| formula | space group | system | method | remark | result |
|---|---|---|---|---|---|
| (OF2)(SF6) | P1 | - | r2SCAN+rVV10 | - | shear modulus 5 GPa; Young's modulus 13 GPa |
| CsNa2Tl3Cl6 | C2/m | - | r2SCAN+rVV10 | - | energy above hull 61 meV/atom; cohesive energy 3.15 eV/atom; density 4.65 g/cm³; formation energy with spin-orbit coupling -1.610 eV/atom |
| MnCo3Ge2 | P-3m1 | double counting: fixed, bands: r2scan, kelvin: 600, wavelength: 5000 | r2SCAN+DMFT at 600 K with a fixed double counting | - | paramagnet's gap in DMFT's optics 0.0 eV; reflectance at 5000 nm by DMFT 82 %; absorption coefficient at 5000 nm by DMFT 23.9 per μm; weight of the conductivity under 0.5 eV by DMFT, as a share of the bands' 68 %; solar absorptance of a flat surface by DMFT 43.7 %; daylight transmittance of a metal's 10 nm film by DMFT 24 % |
| wurtzite gallium nitride | P6_3mc | Si at the Ga position adjacent to C at the N position | HSE | - | binding energy (positive if they attract) (C_N(0) + Si_Ga(+1) → C_N–Si_Ga(+1)) 0.19 eV; binding energy (positive if they attract) (C_N(-1) + Si_Ga(+1) → C_N–Si_Ga(0)) 0.76 eV |
| Pr2Ru2O7 | Fd-3m | - | r²SCAN | - | mean spins with what they induce (Ru) 1.85 μB |
| I-42d ZnSnP2(110)/F-43m SiGe(110) heterojunction | - | - | HSE | not checked against measurements | valence offset (film less substrate) -0.64 eV |
| Sr3GaP3 | Cmce | - | r2SCAN+rVV10 | - | field gradient Vzz (Ga) 2.35 ×10²¹ V/m²; field gradient's asymmetry (Ga) 0.98; quadrupole coupling size (Ga) 9.71 MHz; highest NQR line (Ga) 5.58 MHz |
| chalcopyrite cadmium germanium phosphide | I-42d | missing Ge atom | r2SCAN with HSE06 band edges | further charges may be stable | zero phonon line (electron capture at charge +2) 1.31 eV; relaxation energy (electron capture at charge +2) 0.37 eV; emission peak if radiative (electron capture at charge +2) 0.93 eV; emission width at 300 K (electron capture at charge +2) 0.34 eV |
| Sr6Ag2Al | Fmmm | - | r²SCAN | - | shear modulus 13.3 GPa; Young's modulus 32.7 GPa; Poisson ratio 0.23; density 3.70 g/cm³; hydrostatic bulk modulus 20.3 GPa; universal anisotropy index 0.20 |
| NiP3 on Si(001) | - | - | r2SCAN with HSE06 band edges | this method failed its lab check | electron barrier 0.30 eV; hole barrier 0.81 eV |
| Ca6PbN2Se | Fm-3m | temperature: 600, bands: hse06, carriers: holes, doping: 19 | perturbation theory (r2SCAN) | - | electronic permittivity, as AMSET was given it 10.0 |
| tetragonal scheelite bismuth vanadate | - | Pb at the Bi position | r2SCAN with HSE06 band edges | - | transition level above valence band (+1/-1) 0.92 eV; transition level below conduction band (+1/-1) 2.36 eV |
| AmPd2 | Fd-3m | - | r²SCAN | - | states at the Fermi level 0.72 per eV per atom |
| Ra2ScAmO6 | Fm-3m | - | r2SCAN shifted to the HSE06 gap | - | refractive index at long wavelengths 2.16; electronic permittivity 4.66; refractive index at 589 nm 2.24; Abbe number 16; onset of direct absorption at 1 per μm 3.03 eV; calculated onset above band gap 0.14 eV |
| Pt2Cu3 | R-3m | - | r²SCAN | - | states at the Fermi level 0.36 per eV per atom |
| MgZnS2 | Pmc2_1 | Zn on the S site, lattice site 2a (0 0.17 0.39), growth environment most favourable for its incorporation | r2SCAN with HSE06 band edges | further charges may be stable | formation energy with Fermi level at valence band top (charge +2) -1.07 eV; formation energy with Fermi level at valence band top (charge +1) 0.93 eV; formation energy with Fermi level at valence band top (charge 0) 3.49 eV; formation energy with Fermi level at valence band top (charge -1) 6.85 eV; formation energy with Fermi level at valence band top (charge -2) 10.90 eV |